orthorhombic AgCuF8Sr2 [#69]; SOGGA; magnetic moment per formula unit: 0.00 μB
orthorhombic BPd4 [#43]; r2SCAN; total spin moment: 0.00 μB per formula unit
orthorhombic MoTi3 [#71]; r2SCAN; total spin moment: 0.00 μB per formula unit
KPdS2 [C2/m]; r2SCAN+rVV10; M_tot per f.u.: 0.00 μB
cubic AlBa2BiO6 [#225]; r2SCAN+rVV10; total magnetic moment: 0.00 μB per formula unit
V4O5 [C2/m]; r2SCAN+U; magnetic moment: 0.00 μB/formula unit
orthorhombic CuIn2MnS4 [#42]; PBEsol (remark: another spin order may be lower); net magnetic moment: 4.18 μB per formula unit
monoclinic GeTa5 [#12]; r2SCAN; magnetic moment: 0.00 μB per formula unit
YInSe3 [Cmc21]; HSE06+D3; magnetic moment per formula unit: 0.00 μB
cubic CoMnNiSb [#216]; r2SCAN; net moment per formula unit: 6.0 μB
kieserite-type FeSO4·H2O; r2SCAN+rVV10 (remark: in its own antiferromagnetic order); total spin moment per formula unit: 0.00 μB
rhombohedral O7PbV2 [#148]; r2SCAN+rVV10; total moment μ_tot: 0.00 μB per formula unit
cubic F6NaTl2Y [#225]; PBE; magnetic moment: 0.00 μB per formula unit
HfZr2Co [Cmcm]; r2SCAN; total magnetic moment: 0.00 μB per formula unit
monoclinic CoCs2O5V [#4]; r2SCAN; net moment: 0.00 μB/formula unit
monoclinic Al2BaN4Th [#4]; r2SCAN+rVV10; net moment per formula unit: 0.00 μB
CoInTaS3 [P21/m]; r2SCAN; total moment μ_tot: 1.21 μB per formula unit
rhombohedral CsF12KOs2 [#166]; mBJ (remark: another spin order may be lower); magnetic moment: 6.00 μB/formula unit
tetragonal GaMn7N2 [#123]; r2SCAN (remark: the magnetic order is undecided); total magnetic moment per formula unit: 9.87 μB
tetragonal GeO8Zr3 [#121]; r2SCANh; magnetic moment per formula unit: 0.00 μB
hexagonal LiMg2Sc7 [#187]; PBE; magnetic moment: 2.24 μB/formula unit
tetragonal BiNiO6Pt [#102]; r2SCAN+U; net magnetic moment: 0.00 μB/formula unit
monoclinic O8V3Zn [#12]; r2SCAN+U (remark: the magnetic order is undecided); M_tot per f.u.: 1.00 μB
trigonal CoIr [#164]; r2SCAN; magnetic moment: 0.00 μB/formula unit